{"formula": "perovskite rubidium trifluoromanganate", "sg": "#221", "xc": "r2SCAN+U", "isochoric specific heat at 298 K [J/(g K)]": 0.576}
{"formula": "monoclinic Ca2AlSbO6", "sg": "#14", "xc": "DFT (r2SCAN)", "isochoric specific heat at 298 K [J/(g K)]": 0.576}
{"formula": "Cs4USe5", "sg": "I4", "xc": "r2SCAN+rVV10", "isochoric specific heat at 298 K [J/(g K)]": 0.209}
{"formula": "tetragonal manganese indium aluminum telluride (MnInAlTe4)", "sg": "#82", "xc": "r2SCAN+rVV10", "isochoric specific heat at 298 K [J/(g K)]": 0.235}